First-principles data

With r2SCAN and r2SCAN+rVV10, we obtain for SrAu2SnS4 (I222) a highest polar LO phonon frequency of 355 cm^-1.

Calculations on CrO2 (chromium dioxide) (Pnma) with r2SCAN+U yield a magnetic moment of 0.7 μB/atom. When CrO2 (rutile, P42/mnm) is measured, the saturation moment per atom is 0.67 μB (magnetization).

With r2SCAN+U, we obtain for Li4MnTaO6 (C2) a m*_DOS (electrons) of 2.4 m_0, an effective conduction band density of states (300 K) of 9.2e+19 per cm³, an E(next same-spin CB) − E(lowest CB) of 2.15 eV, an energy separation to the opposite-spin conduction band minimum of 1.24 eV, a m_h of 2.7 m_0 and a hole density-of-states effective mass of 1.9 m_0.

With r2SCAN+rVV10 with HSE06 band edges, we obtain for V_H in C20H10F2N2O2 (P-1) (2i site at (0.11, 0.28, 0.38)) (remark: further charges may be stable) a zero-phonon line (ZPL) for hole capture at q = -1 of 2.89 eV, a relaxation energy for hole capture in charge state -1 of 0.56 eV, a mean energy of the phonons coupled to hole capture by a centre of charge -1 of 108 meV, a classical barrier ΔE_b for non-radiative hole capture in the -1 charge state of 2.44 eV, a PL band maximum ħω_max for radiative capture of a VBM hole in charge state -1 of 2.33 eV and a spectral width of the emission at T = 300 K (h⁺ capture, initial q = -1) of 0.59 eV.

With r2SCAN, we obtain for the (110) surface of Sr2La2O5 (Cmce) an E_surf of 0.9 J m-2.

With r2SCAN+rVV10, we obtain for Tl2CS3 (thallium(I) trithiocarbonate) (C2/c) a G-modulus of 8.3 GPa, an E-modulus of 21.9 GPa, a Poisson ratio (ν) of 0.32, a ρ_calc of 6.04 g/cm³, an incompressibility K of 18.5 GPa and a universal anisotropy index A^U of 2.0.

With r2SCAN with HSE06 band edges, we obtain for Sb on Te's site in BeTe (F-43m) (remark: further charges may be stable) a (0/1-) level relative to the valence band maximum of 0.80 eV and a (0/1-) level's depth below the conduction band minimum of 1.89 eV.

With r2SCAN+rVV10, we obtain for BaPbTeSe (P4/mmm) an atomic volume of 36 A^3/atom.

With HSE06, we obtain for the (001) face of Rb2VO(P2O7) (P2_12_12_1) (O-terminated, with O and O beneath, from the bulk band edges) a surface electron affinity (EA) of 2.2 eV.

With r2SCAN, we obtain for a Mo3Os/Ge(111) stack a specific interface energy γ_i of 1.09 J m-2.

With r2SCAN, we obtain for TaBP2O9 (P2/c) a ρ_calc of 4.39 g/cm³, a decomposition energy ΔE_d (compound minus competing phases) of 75 meV/atom and a cohesive energy E_c of 6.16 eV per atom.

Calculations on Bi2Sc2STe5 (R3m) with LDA (remark: doubtful: it includes the strain energy of another functional's geometry) yield a ΔE_f of -0.7 eV per atom.

With r2SCAN+D3(BJ), we obtain for NaRa2O6I (Fm-3m) a frequency of the lowest Γ-point optical mode (negative values denote imaginary frequencies) of 90.04 cm^-1, a mean electronic dielectric constant ε_∞ of 3.416, a zero-frequency electronic refractive index (directional average) of 1.848 and a Δn (n_e − n_o) of 0.000.

Calculations on V4MnRu (P4/mmm) with r2SCAN yield a slope of ln(magnetic moment) vs. ln(volume) of 4.91 and an incompressibility K of 149 GPa.

With r2SCAN+D3(BJ), we obtain for neutral V_W (next to 4 S and 2 Se) in TaW3S4Se4 (Imm2) (supercell of 24 atoms) an average DOS within approximately ±0.4 eV of the Fermi level of 0.209 states/eV per atom.

Calculations on HfNbC2 (P4/mmm) with MACE-MPA-0 (machine-learned potential) yield a ΔE_f of -0.8 eV per atom.

With r2SCAN+rVV10, we obtain for C12H10Br2N2Zn (P-1) a single-crystal elastic constant C11 of 15.4 GPa, a single-crystal elastic constant C12 of 8.5 GPa, a single-crystal elastic constant C13 of 9.6 GPa, a single-crystal elastic constant C22 of 20.8 GPa, a single-crystal elastic constant C23 of 9.0 GPa and a single-crystal elastic constant C33 of 24.2 GPa.

With r2SCAN, we obtain for MgIn2F8 (C2/m) a G-modulus of 42.8 GPa, an E-modulus of 109 GPa, a Poisson ratio (ν) of 0.28, a ρ_calc of 4.96 g/cm³, an incompressibility K of 69.6 GPa and a universal anisotropy index A^U of 2.9.

With PBEsol+D3(BJ), we obtain for AuZn2Pb (P4/mmm) an average DOS within approximately ±0.2 eV of the Fermi level of 0.352 states/eV per atom and a ⟨v_F⟩ of 10.76 10⁵ m/s.

Calculations on KZr2SbTe2 (P-3m1) with r2SCAN+rVV10 yield a K_0 of 51 GPa.

Calculations on SrRh2Cu (R3m) with r2SCAN (remark: metallic, and in good metals electrons carry most of the heat) yield a K/μ of 2.47, a longitudinal acoustic velocity of 4.23 km/s, a transverse sound velocity of 2.17 km/s, a mean sound speed of 2.43 km/s, a θ_D of 262 K and a minimum lattice thermal conductivity of 0.62 W m⁻¹ K⁻¹.

Calculations on Sc2Cu4Zn3 (C2/m) with r2SCAN yield a per-atom electron population of the occupied Sc(3d) states of 2.2, a normalized first moment of the occupied Sc 3d projected density of states about E_F of -2.10 eV, a per-atom electron population of the occupied Cu(3d) states of 9.7, a normalized first moment of the occupied Cu 3d projected density of states about E_F of -3.31 eV, a per-atom electron population of the occupied Zn(3d) states of 10 and a normalized first moment of the occupied Zn 3d projected density of states about E_F of -7.39 eV.

With HSE06, we obtain for Na4ZnBi2 (R-3m) an atomic volume of 34 A^3/atom.

With r2SCAN, we obtain for HfTiCN (Pmn2_1) a dimensionless electron–phonon coupling λ_el-ph of 0.512 and a mean free path of electrons at 300 K of 5.266 nm.